{"formula": "RhPdSn", "sg": "Pnma", "xc": "r2SCAN", "modulus of rigidity (G) [GPa]": 43, "Young's modulus [GPa]": 119}
{"formula": "Ca₄IrZn₃", "sg": "Pmm2", "xc": "r2SCAN", "CIE L*": 81, "redness (a*)": 0.00, "b* coordinate in CIELAB colour space": 4, "C* (CIELAB color)": 4}
{"formula": "LaTaPt₂Sn₂", "sg": "Pmn2₁", "xc": "r2SCAN shifted to the HSE06 gap", "long-wavelength limit of the optical refractive index n_∞": 4.34, "clamped-ion dielectric permittivity ε(∞)": 18.8, "refractive index at 589 nm": 5.50, "Δn (long-wavelength limit)": 0.145, "optical anisotropy Δn (589 nm)": 0.542, "threshold energy for direct absorption of 1 per micrometer [eV]": 1.17}
{"formula": "Nb₂Co₂In", "sg": "Cmmm", "xc": "r2SCAN", "largest local spin moment inside an integration sphere [μ_B]": 1.09}
{"formula": "CaIn₂Te₄", "sg": "I422", "xc": "HSE06", "density ρ [g/cc]": 5.403, "nearest-neighbor distance averaged over all atoms [angstrom]": 2.904, "unit-cell parameter a [angstrom]": 8.233, "c [angstrom]": 7.075, "average Ca-site bond length (8 nearest neighbors) [angstrom]": 3.483}
{"formula": "Nb₄GaSnC₂", "sg": "P6̄m2", "xc": "r2SCAN", "absorptive part of the interband relative permittivity at 0.5 eV": 32, "absorptive part of the interband relative permittivity at 0.75 eV": 38, "absorptive part of the interband relative permittivity at 1 eV": 53, "absorptive part of the interband relative permittivity at 1.25 eV": 24, "absorptive part of the interband relative permittivity at 1.5 eV": 15, "absorptive part of the interband relative permittivity at 2 eV": 18}
{"formula": "Li2Se2", "sg": "P-1", "case": "interstitial H", "xc": "r2SCAN, against HSE06's band edges", "donor level below the CBM [eV]": 0.70, "distance of the deepest charge transition level from the closer band edge [eV]": 0.70, "defect acceptor level above the valence band edge [eV]": 0.85, "formation energy of H_i⁺ at the VBM [eV]": 0.85}
{"formula": "Sc(OH)I₂·5H₂O", "sg": "P1̄", "xc": "r2SCAN+rVV10", "bulk modulus B_0 [GPa]": 17}